compound, symmetry, method, remark, result
Sc2PuCl6, "C2/m, No. 12", r²SCAN+rVV10, -, total magnetic moment 0.00 μB/formula unit
Mn6FeAlO2, "Fm-3m, No. 225", LDA+U, another spin order may be lower, total magnetic moment 25.87 μB per formula unit
AgSbO2(OH)2, "P2_1/c, No. 14", r²SCAN+rVV10, -, magnetic moment per formula unit 0.00 μB
chalcopyrite TlAgS2, -, r²SCANh, -, total spin moment 0.00 μB/formula unit
LiMn2Si2Te6, "R-3, No. 148", r2SCAN, -, net magnetic moment 9.00 μB/formula unit
Fe8Co, "R-3, No. 148", r2SCAN, -, net moment 23.01 μB/formula unit
hexagonal Sm2O3, "P-3m1, No. 164", HSE06, other calculations of this phase find no net moment, magnetic moment 10.0 μB per formula unit
RaMg2FeH8, "P-3m1, No. 164", r2SCAN, -, total magnetic moment 0.00 μB/formula unit